Calculated properties

Compound	Space group	Method	Result
RbK4CuO2Se	P4/mmm	MACE-MPA-0 (machine-learned potential)	unit cell volume 257.7 Å³; number of atoms in the cell 9
LaIr2Ga2	P4/nmm	PBEsol	unit cell volume 185.5 Å³; number of formula units Z 2; volume per atom 18.55 Å³
orthorhombic SrCu2SnSe4	Ama2	r²SCAN	unit cell volume (Z = 4) 802.2 Å³
orthorhombic TaCd	Cmme	LDA	unit cell volume (Z = 4) 143.8 Å³
monoclinic In4AgAu7Bi2Sb2	Cm	PBEsol	unit cell volume (32 atoms) 696.3 Å³
monoclinic Co2PdAu5Ni6	C2	EAM (force field)	unit cell volume (28 atoms) 378.5 Å³
trigonal Sc2AlN3	P-3m1	LDA	unit cell volume 59.69 Å³; number of atoms in the cell 6
tetragonal LuNbO4	P-4m2	MACE-MPA-0 (machine-learned potential)	unit cell volume (Z = 1) 67.71 Å³
FeNi	Pm-3m	PBEsol	unit cell volume (2 atoms) 22.07 Å³
monoclinic MgHg2Te3	Cm	HSE06	unit cell volume 417.5 Å³; number of atoms in the cell 12
monoclinic ZnInCd3	Cm	r²SCAN	unit cell volume 228.4 Å³; number of atoms in the cell 10; volume per atom 22.84 Å³
Zr3V2C3N2	I4/mmm	r²SCAN	unit cell volume (20 atoms) 224.8 Å³